First-principles data

compound	space group	functional	remark	result
Zn2TaN3	Cmc2_1	DFT-r2SCAN	signs depend on the cell's orientation	piezoelectric coefficient d15 -2.5 pC/N; piezoelectric coefficient d24 -4.4 pC/N; piezoelectric coefficient d31 -0.8 pC/N; piezoelectric coefficient d32 -3.9 pC/N; piezoelectric coefficient d33 5.2 pC/N
melilite-type Sr2MgSi2O7	-	DFT-r2SCAN	-	phonon frequency ω of the mode with the highest Raman intensity 901 cm-1; area fraction of the most intense Raman line in per cent 31; Raman scattering efficiency of the most intense mode 23 ×10⁻⁹ per cm per sr; summed Raman efficiency ΣS_i (all peaks) 72 ×10⁻⁹ per cm per sr; mean optical dielectric constant 2.71